Calculations on Ni3MnO4 in R-3m with harmonic phonons (r²SCAN+U, with PBEsol+U's Born charges) yield a vibrational entropy at 298 K (r2SCAN+U) of 156.0 J/(mol K), a lowest phonon frequency at cell-doubling wave vectors (r2SCAN+U, negative if imaginary) of 63 cm^-1, a high-to-low edge ratio of the lowest vibrational band gap in r2SCAN with a Hubbard U correction (1 if no gap exists) of 1, a r2SCAN+U wavenumber of the highest optical mode at Γ excluding the non-analytical term of 553 cm^-1, a r2SCAN+U most negative phonon frequency (0 if no imaginary modes) of 0 cm^-1 and a softest zone-centre optic mode frequency (r²SCAN+U, negative when imaginary) of 125 cm^-1.